First-principles data

crystal & symmetry & case & method & result \\
\hline
Ca4 O13 Sb6 & #38 & - & HSE06 & formation energy -1.93 eV/atom \\
B2 Eu1 H11 N1 & #62 & - & r2SCAN & magnetisation 0.63 T \\
Al1 Co1 O6 Pa1 & #149 & - & r2SCAN+U & sizes of spin moments (with spin-orbit coupling, Co) 1.00 μB \\
Ba1 Cs2 O6 Pu1 & #225 & - & r2SCAN shifted to the HSE06 gap & direct absorption at 589 nm 0.00 per μm; efficiency of an ideal solar cell 0.5 μm thick by direct absorption 3.3 % \\
Ga4 Sc3 Zn7 & #12 & - & r2SCAN & plasma frequency 3.42 eV; rms Fermi velocity 4.91 ×10⁵ m/s; resistivity times mean free path 22.3 ×10⁻¹⁶ Ω m²; lowest plasma frequency 2.87 eV; highest plasma frequency 4.00 eV; resistivity times mean free path along best axis 16.7 ×10⁻¹⁶ Ω m² \\
Hf1 O6 Sn1 Zn2 & #146 & - & r2SCAN+D3(BJ)-ATM & electron effective mass 0.32 m_e \\
B2 Cs1 O6 Ta1 & #31 & O-site N (N$_{O}$), site 2a: 0 0.48 0.74 & r2SCAN with HSE06 band edges & zero phonon line (hole capture at charge -1) 2.48 eV; relaxation energy (hole capture at charge -1) 1.35 eV; mean phonon energy (hole capture at charge -1) 94 meV; classical barrier to nonradiative capture (hole capture at charge -1) 0.24 eV; emission peak if radiative (hole capture at charge -1) 1.14 eV; emission width at 300 K (hole capture at charge -1) 0.86 eV \\
orthorhombic HoFeO$_{3}$ & - & - & r2SCAN+U & shear modulus 93 GPa; Young's modulus 240 GPa \\